Computed values

r²SCAN+U+V run on CuNiF4 (space group I4_1md, tetragonal), element: Cu finished: mean r2SCAN linear-response U = 6.35 eV, average metal–ligand intersite Hubbard V from linear response (r2SCAN) = 0.88 eV
r²SCAN+U+V run on KCoO2 (space group I-42d), element: Co finished: mean r2SCAN linear-response U = 6.35 eV, average metal–ligand intersite Hubbard V from linear response (r2SCAN) = 1.49 eV